r²SCAN shifted to the HSE06 gap run on B2In2MgO6 (space group P-1) finished: refractive index at 589 nm (at 50° from c) = 1.85, refractive index at 589 nm (at 21° from b) = 1.94, refractive index at 589 nm (at 42° from a) = 2.09
r2SCAN run on Ag5Rh2F12 (space group C2/m) finished: nearest neighbours (Rh–F) = 1.97 Å, nearest neighbours (Ag–F) = 2.15 Å
r²SCAN+rVV10 run on film of NiAl (110) on IrAs3 (110) (remark: this method failed a lab check: work of separation) finished: work of separation = 1.98 J/m²
r²SCAN+rVV10 run on BaZnMnTe3 (space group Cmcm) finished: shear modulus = 18.4 GPa, Young's modulus = 47.2 GPa, Poisson ratio = 0.29, density = 5.92 g/cm³, hydrostatic bulk modulus = 36.1 GPa, universal anisotropy index = 0.83